CaY3Al8 [R3m]
functional: DFT (r2SCAN)
volume of the unit cell (hexagonal axes, 36 atoms): 734.0 Å³

Zn2GaAl [C2/m]
functional: HSE03
volume of the conventional unit cell: 129.8 Å³
number of formula units Z: 2

SrSn4Se2S3 [Immm]
functional: PET-OMAD-S (machine-learned potential)
unit cell volume (Z = 2): 509.2 Å³

Sc2AlSi [Amm2]
functional: DFT (r2SCAN)
unit cell volume (8 atoms): 156.8 Å³

Nb2PtAu [P4/mmm]
functional: optB88-vdW
cell volume V (Z = 1): 68.20 Å³

NaGdRu4P4 [P4/mmm]
functional: DFT (r2SCAN)
volume of the unit cell (Z = 1): 157.7 Å³

Sr2TiMnO6 [P4/mmm]
functional: CHGNet 0.3.0 (machine-learned potential)
remark: not the ground state
unit-cell volume (Z = 1): 119.6 Å³

MgHgZn2Te4 [P3m1]
functional: DFT (r2SCAN)
unit-cell volume: 252.4 Å³
number of formula units Z: 1

ScBiO3 [R3c]
functional: DFT (PBE)
volume of the unit cell (hexagonal axes): 422.7 Å³
number of atoms in the cell: 30
volume per atom: 14.09 Å³

Sr2OCl2 [Cmmm]
functional: revPBE
volume of the unit cell (Z = 2): 249.6 Å³

TaAgPtZn [I-4m2]
functional: DFT (PBEsol)
unit-cell volume: 125.1 Å³
number of atoms in the cell: 8

antiperovskite Ca3SnO [Pm-3m]
functional: PET-OMAD-S (machine-learned potential)
unit cell volume: 108.7 Å³
number of formula units Z: 1
volume per atom: 21.74 Å³

B3 aluminium arsenide
functional: CHGNet 0.3.0 (machine-learned potential)
unit cell volume (Z = 4): 188.5 Å³

Na5TbW4O16 [I41/a]
functional: DFT (r2SCAN)
volume of the unit cell: 1478 Å³
number of formula units Z: 4
volume per atom: 14.21 Å³

BaCu2O4 [P4/mnc]
functional: r2SCAN+U
cell volume (14 atoms): 220.5 Å³

Co (cobalt metal) [I4/mmm]
functional: EAM (force field)
unit cell volume (2 atoms): 22.33 Å³

TlBiSe2 (thallium bismuth diselenide) [R-3m]
functional: r2SCANh
cell volume V (hexagonal axes): 362.0 Å³
number of atoms in the cell: 12

Al4AsPN2 [P-42m]
functional: DFT (PBEsol)
cell volume V: 121.3 Å³
number of formula units Z: 1
volume per atom: 15.17 Å³

Gd2S3-type scandium sesquioxide
functional: r2SCAN+D3(BJ)-ATM
unit cell volume: 204.8 Å³
number of atoms in the cell: 20

ZrPd3Si3Ge [Pm]
functional: DFT (PBEsol)
volume of the unit cell: 123.4 Å³
number of formula units Z: 1
volume per atom: 15.42 Å³

CuBO2 delafossite
functional: hybrid DFT (HSE06)
cell volume (hexagonal axes): 89.88 Å³
number of formula units Z: 3

EuTi2Ir2 [I4/mmm]
functional: DFT (PBEsol)
cell volume V (Z = 2): 191.9 Å³

Cu2FeAsO6 [P1]
functional: r2SCAN+U
volume of the unit cell: 98.30 Å³
number of formula units Z: 1

BaGaBO3F2 [P63/m]
functional: DFT (r2SCAN)
unit cell volume (Z = 2): 198.7 Å³
volume per atom: 12.42 Å³